First-principles data

- ordered Mg0.25Zn0.75Se in I-42m, #121, N dopant on a Se site, at the chemical potential limit most favorable to the defect: r2SCAN with HSE06 band edges (remark: further charges may be stable) ΔE_f(q = +1) with the Fermi energy at the VBM 3.45 eV, ΔE_f(q = 0) with the Fermi energy at the VBM 2.90 eV, ΔE_f(q = -1) with the Fermi energy at the VBM 3.10 eV